Formula	Symmetry	Case	Theory	Remark	Result
Al1 Ca2 Sn1	No. 11	-	r2SCAN meta-GGA	-	elastic stiffness constant C11 79.0 GPa; elastic stiffness constant C12 21.0 GPa; elastic stiffness constant C13 25.3 GPa; elastic stiffness constant C22 93.0 GPa; elastic stiffness constant C23 20.5 GPa; elastic stiffness constant C33 64.0 GPa
potassium gallium hydride	No. 62	H self-interstitial	r2SCAN with HSE06 band edges	-	(0/+1) thermodynamic transition level above the valence band edge 3.52 eV; (0/+1) thermodynamic transition level below the conduction band edge 2.72 eV
diaspore-type scandium oxyhydroxide	-	-	r2SCAN with spin–orbit coupling	-	energy separation of the spin-split valence bands 0.00 meV; linear spin-splitting coefficient for holes 0.00 eV Å; conduction-electron spin splitting 0.00 meV; spin-splitting strength α in the conduction band 0.00 eV Å
C1 Ca2 Ge2 Os2	No. 12	-	HSE06 hybrid DFT	-	atomic volume 18.1 Å3/atom
Pd4S	P-421c	-	SevenNet-l3i5 (machine-learned potential)	-	atomic volume 15.3 Å3/atom
Hg1 Mg1 Te2	No. 160	p-type transport	r2SCAN with spin–orbit coupling	The undoped crystal's own electrons and holes change the coefficient by 10 μV/K or more up to 10¹⁸ per cm³ at 600 K and up to 10¹⁹ at 900 K, and the second set's often at heavier doping and lower temperature too. Those values, of which some even have their sign reversed, hang on the gap, and on giving electrons and holes the same relaxation time. r2SCAN usually makes a gap too narrow. HSE06 gives these bands a gap of 0.74 eV	largest ratio of power factor to scattering time at 300 K 5.5 ×10¹⁰ W/(m K² s); largest ratio of power factor to scattering time at 600 K 15 ×10¹⁰ W/(m K² s); largest ratio of power factor to scattering time at 900 K 25 ×10¹⁰ W/(m K² s)
magnesium orthotellurate	No. 148	substitutional Cl on the O site, 18f site, fractional coordinates 0.03, 0.2, 0.4	r2SCAN with HSE06 band edges	-	ZPL position for hole capture by a center of charge 0 4.18 eV; lattice relaxation energy for hole capture by the 0 charge state 1.48 eV; mean phonon energy ħω for hole capture at q = 0 67 meV; lower bound on the Huang–Rhys factor S for hole capture in charge state 0 22.1; classical activation energy for non-radiative capture of a hole by the defect with charge 0 1.23 eV; vertical emission energy for radiative hole capture by the 0 state 2.70 eV
Cu3O2F2	P21/c	-	r2SCAN+U	-	maximum integrated spin magnetization within an atomic sphere 0.71 Bohr magnetons; energy by which the best altermagnetic configuration is favored over the best non-altermagnetic one -2.2 meV per magnetic atom
Ba2Si5N8	Pmn21	C on N's site, site 2a at 0 0.58 0.1, in the growth that favours it most	r2SCAN with HSE06 band edges	further charges may be stable	defect formation energy with E_F halfway between the VBM and CBM 0.93 eV
Cu3Au(111) on TiO2(001) (anatase structure)	-	-	r2SCAN+rVV10	this method failed a lab check: a work of adhesion's change between two substrates	interface separation energy 0.98 J/m²; work of adhesion (lesser of the work of separation and twice the metal surface energy) 0.98 J/m²; contact angle 113 degrees
ScGa3Al2	Cmmm	-	r2SCAN meta-GGA	-	G-modulus 32.9 GPa; elastic modulus 87.0 GPa; Poisson's ratio ν 0.32; volumetric mass density 5.07 g/cm^3; bulk modulus under hydrostatic loading 82.0 GPa; A^U 0.26
As1 Mg2 Pt8	No. 123	-	r2SCAN meta-GGA	-	bulk modulus B 202 GPa